DFT results

According to r2SCAN, Zr6Rh7Ga16 in Fm-3m has a volume of the conventional unit cell (116 atoms) of 1864 Å³ and a volume per atom of 16.07 Å³.
According to MACE-MPA-0 (machine-learned potential), Au2PdSn in I-4m2 has a volume of the conventional unit cell (8 atoms) of 147.5 Å³.
At the PBEsol level, Ta2WSi2C5 in P3m1 shows a volume of the conventional unit cell of 244.9 Å³, a number of atoms in the cell of 20 and a volume per atom of 12.25 Å³.
At the PBE level, TiTaRu2 in P4/mmm shows a volume of the conventional unit cell of 61.26 Å³, a number of formula units Z of 1 and a volume per atom of 15.31 Å³.